DFT results

Compound & Symmetry & Theory & net spin moment [μB/atom] \\
\hline
copper cadmium zinc oxide (CuCd2Zn3O6) & R3, #146 & DFT (PBEsol) & 0.1 \\
FeRuRh4 & Pmmm & DFT (r2SCAN) & 0.0 \\